## Sc-Ag-Bi compound Sc6Ag5Bi (No. 71)
r²SCAN results
calculated band gap with SOC: 0.00 eV

## In4SnS8 (R3m), temperature: 600, carriers: holes, doping: 19
r2SCAN's bands with HSE06's correction to the gap (with spin-orbit coupling) results
calculated band gap with SOC: 1.33 eV
experiment: In4SnS8 (Fd-3m): band gap 2.0 eV (approximate)

## Y8As3Te4Se (No. 166)
r2SCAN+rVV10 results
calculated band gap with SOC: 0.00 eV

## strontium tantalum sulfide (Sr17Ta10S42) (No. 1)
r2SCAN+rVV10 results
calculated band gap with SOC: 1.99 eV

## Sc-Hf-Ag compound Sc2Hf2Ag (No. 139)
r²SCAN results
calculated band gap with SOC: 0.00 eV

## scandium gold silicide (ScAuSi) (No. 62)
HSE results
calculated band gap with SOC: 0.00 eV

## hexagonal lithium aluminum layered double hydroxide chloride
HSE results
calculated band gap with SOC: 6.67 eV

## Pd-Pt-Cu compound Pd4Pt7Cu (No. 164)
r²SCAN results
calculated band gap with SOC: 0.00 eV

## Ba-Pd-Pt-Bi compound Ba2PdPtBi4 (No. 38)
r2SCAN+rVV10 results
calculated band gap with SOC: 0.00 eV

## La0.125Y0.875VO4 (No. 141), substitutionally disordered alloy
HSE results
calculated band gap with SOC: 4.50 eV
calculated band-gap bowing: 0.10 eV

## potassium palladium plutonium oxide (K4PdPu3O12) (No. 229)
r2SCAN+U results
calculated band gap with SOC: 0.68 eV

## AsTe (No. 164)
HSE results
calculated band gap with SOC: 0.00 eV